According to r2SCAN+rVV10, Au1 Bi8 Pd3 (R-3, no. 148) has an interband ε_2 at 0.5 eV of 78, an interband ε_2 at 0.75 eV of 72, an interband ε_2 at 1 eV of 72, an interband ε_2 at 1.25 eV of 46, an interband ε_2 at 1.5 eV of 38 and an interband ε_2 at 2 eV of 28.

At the DFT-r2SCAN level, Al3 Ge2 Zn1 Zr3 (P-62m, no. 189) shows an interband ε_2 at 3 eV of 21 and an interband ε_2 at 5 eV of 11.

According to DFT-r2SCAN, Ba1 Ca1 Sn3 (Cmce, no. 64) has an interband ε_2 at 3 eV of 15 and an interband ε_2 at 5 eV of 5.9.

According to r2SCAN+rVV10, Ca2 Ge1 Ni1 (R3m, no. 160) has an interband ε_2 at 0.5 eV of 85, an interband ε_2 at 0.75 eV of 28, an interband ε_2 at 1 eV of 23, an interband ε_2 at 1.25 eV of 7.4, an interband ε_2 at 1.5 eV of 6.4 and an interband ε_2 at 2 eV of 7.2.

At the DFT-r2SCAN level, Ag1 Au1 In3 Ir1 Y3 (P-6, no. 174) shows an interband ε_2 at 0.5 eV of 31, an interband ε_2 at 0.75 eV of 29, an interband ε_2 at 1 eV of 29, an interband ε_2 at 1.25 eV of 30, an interband ε_2 at 1.5 eV of 30 and an interband ε_2 at 2 eV of 20.

According to DFT-r2SCAN, Ba1 Sr2 Zn3 (P4/mmm, no. 123) has an interband ε_2 at 0.5 eV of 62, an interband ε_2 at 0.75 eV of 46, an interband ε_2 at 1 eV of 24, an interband ε_2 at 1.25 eV of 14, an interband ε_2 at 1.5 eV of 11 and an interband ε_2 at 2 eV of 11.

At the DFT-r2SCAN level, Co4 Ge7 Ti4 (I4/mmm, no. 139) shows an interband ε_2 at 3 eV of 13 and an interband ε_2 at 5 eV of 14.

At the DFT-r2SCAN level, Al1 La1 Mg1 Pt1 (Cmc21, no. 36) shows an interband ε_2 at 3 eV of 12 and an interband ε_2 at 5 eV of 6.9.

According to DFT-r2SCAN, Hf1 Ir2 (C2/m, no. 12) has an interband ε_2 at 0.5 eV of 53, an interband ε_2 at 0.75 eV of 43, an interband ε_2 at 1 eV of 32, an interband ε_2 at 1.25 eV of 28, an interband ε_2 at 1.5 eV of 26 and an interband ε_2 at 2 eV of 22.

At the DFT-r2SCAN level, O1 P2 Zr6 (C2/m, no. 12) shows an interband ε_2 at 3 eV of 13 and an interband ε_2 at 5 eV of 9.8.

At the DFT-r2SCAN level, C2 Zr3 (Fddd, no. 70) shows an interband ε_2 at 3 eV of 10 and an interband ε_2 at 5 eV of 9.4.

According to r2SCAN+rVV10, Bi2 Fe1 La6 (Fm-3m, no. 225) has an interband ε_2 at 3 eV of 17 and an interband ε_2 at 5 eV of 8.3.

At the DFT-r2SCAN level, Y3Ru2 (P63/m) shows an interband ε_2 at 0.5 eV of 57, an interband ε_2 at 0.75 eV of 59, an interband ε_2 at 1 eV of 36, an interband ε_2 at 1.25 eV of 27, an interband ε_2 at 1.5 eV of 28 and an interband ε_2 at 2 eV of 22.

At the DFT-r2SCAN level, Ca1 Ir1 P1 (Pmc21, no. 26) shows an interband ε_2 at 3 eV of 11 and an interband ε_2 at 5 eV of 6.0.

At the DFT-r2SCAN level, Au1 Hf2 Ru1 (P4/mmm, no. 123) shows an interband ε_2 at 3 eV of 11 and an interband ε_2 at 5 eV of 12.

At the DFT-r2SCAN level, Au1 Ba2 In4 Zn3 (P-4m2, no. 115) shows an interband ε_2 at 3 eV of 11 and an interband ε_2 at 5 eV of 4.9.